Simulation summary

At the r2SCAN meta-GGA level, Sr2Ca2P2O [I4/mmm] (at 600 K) shows a lattice thermal conductivity of 2.1 W/(m K), an isotopically pure lattice thermal conductivity of 2.1 W/(m K), a lattice thermal conductivity in 100 nm grains of 1.6 W/(m K), a lattice thermal diffusivity of 1.2 mm²/s, an isochoric heat capacity of 1.72 MJ/(m³ K) and a heat capacity weighted anharmonic linewidth percent of frequency of 6.4. According to r2SCAN meta-GGA, ε-NiIn [P6/mmm] (600 K) (remark: metallic, and in good metals electrons carry most of the heat; by r2SCAN, their part is 89 W/(m K) at 300 K; the lattice part leaves out scattering by electrons, so may be too high) has a lattice thermal conductivity (a) of 2.5 W/(m K), a lattice thermal conductivity (b) of 2.5 W/(m K) and a lattice thermal conductivity (c) of 3.0 W/(m K). At the r2SCAN meta-GGA level, Sr3SbBO3 [P63/mmc] (at 300 K) shows a lattice thermal conductivity of 3.0 W/(m K), an isotopically pure lattice thermal conductivity of 3.0 W/(m K), a lattice thermal conductivity in 100 nm grains of 2.2 W/(m K), a lattice thermal diffusivity of 1.9 mm²/s, an isochoric heat capacity of 1.55 MJ/(m³ K) and a heat capacity weighted anharmonic linewidth percent of frequency of 2.3. According to r2SCAN meta-GGA, Y6Al2SiS14 [P3] (600 K) has a lattice thermal conductivity of 1.0 W/(m K), an isotopically pure lattice thermal conductivity of 1.0 W/(m K), a lattice thermal conductivity in 100 nm grains of 0.90 W/(m K), a lattice thermal diffusivity of 0.54 mm²/s, an isochoric heat capacity of 1.91 MJ/(m³ K) and a heat capacity weighted anharmonic linewidth percent of frequency of 5.1. According to r2SCAN+rVV10, Ba5Se4S [Immm] (600 K) has a lattice thermal conductivity (a) of 2.9 W/(m K), a lattice thermal conductivity (b) of 2.8 W/(m K) and a lattice thermal conductivity (c) of 2.4 W/(m K). According to r2SCAN+rVV10, Ba6SbP3 [P21/m] (600 K) has a lattice thermal conductivity (a) of 0.49 W/(m K), a lattice thermal conductivity (b) of 0.82 W/(m K) and a lattice thermal conductivity (c) of 0.62 W/(m K). According to r2SCAN+U+rVV10, CrRhBr6 [C2] (600 K) has a lattice thermal conductivity (a) of 2.8 W/(m K), a lattice thermal conductivity (b) of 2.7 W/(m K) and a lattice thermal conductivity (c) of 0.70 W/(m K). According to r2SCAN meta-GGA, MgTaNbO6 [P21212] (600 K) has a lattice thermal conductivity (a) of 3.9 W/(m K), a lattice thermal conductivity (b) of 2.6 W/(m K) and a lattice thermal conductivity (c) of 2.8 W/(m K).